Compound & Space group & Case & Method & Result \\
\hline
KLi$_2$BO$_3$ & No. 62 & electrons in the conduction band & r²SCAN + SOC & thermoelectric power at 600 K and a carrier density of 1e+18 cm⁻³ -513 μV/K; thermoelectric power at 600 K and a carrier density of 1e+19 cm⁻³ -317 μV/K; thermoelectric power at 600 K and a carrier density of 1e+20 cm⁻³ -138 μV/K \\
AuRuF7 & P21/m & - & r²SCAN+rVV10 & D$_{calc}$ 5.36 g/cm³; decomposition energy (negative if stable) 16 meV/atom; energy of cohesion 3.49 eV atom⁻¹ \\